First-principles data

r2SCAN meta-GGA gives CuMg14AlO16 in No. 123 a Cv(50 K) of 29 J/(mol K), a Cv(100 K) of 154 J/(mol K), a Cv(200 K) of 438 J/(mol K), a Cv(298 K) of 592 J/(mol K), a Cv(600 K) of 736 J/(mol K) and a Cv(1000 K) of 774 J/(mol K). r2SCAN meta-GGA predicts that KVO2(SO4) in No. 19 has a Cv(50 K) of 37.8 J/(mol K), a Cv(100 K) of 76.5 J/(mol K), a Cv(200 K) of 124.2 J/(mol K), a Cv(298 K) of 153.9 J/(mol K), a Cv(600 K) of 196.2 J/(mol K) and a Cv(1000 K) of 212.4 J/(mol K). r2SCAN meta-GGA gives Ba3Sc4O9 in No. 148 a Cv(50 K) of 62 J/(mol K), a Cv(100 K) of 152 J/(mol K), a Cv(200 K) of 272 J/(mol K), a Cv(298 K) of 328 J/(mol K), a Cv(600 K) of 378 J/(mol K) and a Cv(1000 K) of 390 J/(mol K). r2SCAN+rVV10 gives Ba5Sb4 in No. 64 a Cv(50 K) of 144.9 J/(mol K), a Cv(100 K) of 198.9 J/(mol K), a Cv(200 K) of 217.8 J/(mol K), a Cv(298 K) of 221.4 J/(mol K), a Cv(600 K) of 224.1 J/(mol K) and a Cv(1000 K) of 224.1 J/(mol K). r2SCAN meta-GGA predicts that CaAg2GaF8 in No. 10 has a Cv(50 K) of 72 J/(mol K), a Cv(100 K) of 145 J/(mol K), a Cv(200 K) of 229 J/(mol K), a Cv(298 K) of 263 J/(mol K), a Cv(600 K) of 289 J/(mol K) and a Cv(1000 K) of 295 J/(mol K). r2SCAN meta-GGA gives TiCrAs in No. 189 a Cv(50 K) of 12.3 J/(mol K), a Cv(100 K) of 38.4 J/(mol K), a Cv(200 K) of 61.5 J/(mol K), a Cv(298 K) of 68.4 J/(mol K), a Cv(600 K) of 73.2 J/(mol K) and a Cv(1000 K) of 74.1 J/(mol K). r2SCAN+U gives SrNiTeO6 in No. 149 a Cv(50 K) of 24.3 J/(mol K), a Cv(100 K) of 61.2 J/(mol K), a Cv(200 K) of 122.4 J/(mol K), a Cv(298 K) of 161.1 J/(mol K), a Cv(600 K) of 204.3 J/(mol K) and a Cv(1000 K) of 216.9 J/(mol K). r2SCAN+rVV10 predicts that SrIn2S4 in Cccm has a Cv(50 K) of 53.9 J/(mol K), a Cv(100 K) of 103.6 J/(mol K), a Cv(200 K) of 147.0 J/(mol K), a Cv(298 K) of 161.0 J/(mol K), a Cv(600 K) of 170.8 J/(mol K) and a Cv(1000 K) of 173.6 J/(mol K). r2SCAN meta-GGA gives SrY2Si3O10 in P-1 a Cv(50 K) of 40 J/(mol K), a Cv(100 K) of 112 J/(mol K), a Cv(200 K) of 214 J/(mol K), a Cv(298 K) of 274 J/(mol K), a Cv(600 K) of 352 J/(mol K) and a Cv(1000 K) of 381 J/(mol K). r2SCAN meta-GGA predicts that Zr2Pt2AlSb in No. 122 has a Cv(50 K) of 40.2 J/(mol K), a Cv(100 K) of 93.0 J/(mol K), a Cv(200 K) of 130.2 J/(mol K), a Cv(298 K) of 140.4 J/(mol K), a Cv(600 K) of 147.0 J/(mol K) and a Cv(1000 K) of 148.8 J/(mol K). r2SCAN meta-GGA predicts that SrAu5 in P6/mmm has a Cv(50 K) of 93.6 J/(mol K), a Cv(100 K) of 130.2 J/(mol K), a Cv(200 K) of 144.0 J/(mol K), a Cv(298 K) of 147.0 J/(mol K), a Cv(600 K) of 148.8 J/(mol K) and a Cv(1000 K) of 149.4 J/(mol K). r2SCAN+U gives Sr2FePdO6 in No. 148 a Cv(50 K) of 38 J/(mol K), a Cv(100 K) of 101 J/(mol K), a Cv(200 K) of 176 J/(mol K), a Cv(298 K) of 208 J/(mol K), a Cv(600 K) of 237 J/(mol K) and a Cv(1000 K) of 245 J/(mol K). r2SCAN+rVV10 gives Y3Ag4InS8 in No. 166 a Cv(50 K) of 155 J/(mol K), a Cv(100 K) of 267 J/(mol K), a Cv(200 K) of 354 J/(mol K), a Cv(298 K) of 376 J/(mol K), a Cv(600 K) of 394 J/(mol K) and a Cv(1000 K) of 397 J/(mol K). r2SCAN+U gives Ni5O6 in C2/m a Cv(50 K) of 16 J/(mol K), a Cv(100 K) of 72 J/(mol K), a Cv(200 K) of 165 J/(mol K), a Cv(298 K) of 212 J/(mol K), a Cv(600 K) of 256 J/(mol K) and a Cv(1000 K) of 267 J/(mol K). r2SCAN+U predicts that Ca2CoF6 in No. 14 has a Cv(50 K) of 32.4 J/(mol K), a Cv(100 K) of 93.6 J/(mol K), a Cv(200 K) of 167.4 J/(mol K), a Cv(298 K) of 194.4 J/(mol K), a Cv(600 K) of 216.0 J/(mol K) and a Cv(1000 K) of 221.4 J/(mol K). r2SCAN+U gives FeNbO3F in No. 11 a Cv(50 K) of 19.2 J/(mol K), a Cv(100 K) of 54.6 J/(mol K), a Cv(200 K) of 97.2 J/(mol K), a Cv(298 K) of 117.6 J/(mol K), a Cv(600 K) of 139.2 J/(mol K) and a Cv(1000 K) of 145.8 J/(mol K). r2SCAN meta-GGA predicts that GaAlO3 in No. 33 has a Cv(50 K) of 6.5 J/(mol K), a Cv(100 K) of 26.0 J/(mol K), a Cv(200 K) of 62.5 J/(mol K), a Cv(298 K) of 85.5 J/(mol K), a Cv(600 K) of 112.0 J/(mol K) and a Cv(1000 K) of 120.0 J/(mol K). r2SCAN+rVV10 gives CsFe2S3 in No. 63 a Cv(50 K) of 46.2 J/(mol K), a Cv(100 K) of 84.0 J/(mol K), a Cv(200 K) of 121.8 J/(mol K), a Cv(298 K) of 135.6 J/(mol K), a Cv(600 K) of 145.8 J/(mol K) and a Cv(1000 K) of 148.2 J/(mol K). r2SCAN meta-GGA gives Ag4TeS5 in I4/m a Cv(50 K) of 104 J/(mol K), a Cv(100 K) of 181 J/(mol K), a Cv(200 K) of 228 J/(mol K), a Cv(298 K) of 239 J/(mol K), a Cv(600 K) of 247 J/(mol K) and a Cv(1000 K) of 248 J/(mol K). r2SCAN+U predicts that ScZrMoO6 in No. 102 has a Cv(50 K) of 19.8 J/(mol K), a Cv(100 K) of 63.9 J/(mol K), a Cv(200 K) of 135.0 J/(mol K), a Cv(298 K) of 171.9 J/(mol K), a Cv(600 K) of 207.9 J/(mol K) and a Cv(1000 K) of 218.7 J/(mol K). r2SCAN+U predicts that NiVF6 in P-1 has a Cv(50 K) of 24.8 J/(mol K), a Cv(100 K) of 72.8 J/(mol K), a Cv(200 K) of 134.4 J/(mol K), a Cv(298 K) of 162.4 J/(mol K), a Cv(600 K) of 188.8 J/(mol K) and a Cv(1000 K) of 195.2 J/(mol K). r2SCAN+rVV10 predicts that Ta4BTe8 in No. 55 has a Cv(50 K) of 125 J/(mol K), a Cv(100 K) of 228 J/(mol K), a Cv(200 K) of 283 J/(mol K), a Cv(298 K) of 302 J/(mol K), a Cv(600 K) of 317 J/(mol K) and a Cv(1000 K) of 321 J/(mol K). r2SCAN meta-GGA predicts that Nb3Al2N in No. 213 has a Cv(50 K) of 15.6 J/(mol K), a Cv(100 K) of 57.6 J/(mol K), a Cv(200 K) of 106.8 J/(mol K), a Cv(298 K) of 126.0 J/(mol K), a Cv(600 K) of 142.8 J/(mol K) and a Cv(1000 K) of 147.0 J/(mol K). r2SCAN+rVV10 gives Cu2CdSnTe3Se in No. 8 a Cv(50 K) of 90.4 J/(mol K), a Cv(100 K) of 152.8 J/(mol K), a Cv(200 K) of 185.6 J/(mol K), a Cv(298 K) of 192.8 J/(mol K), a Cv(600 K) of 197.6 J/(mol K) and a Cv(1000 K) of 199.2 J/(mol K).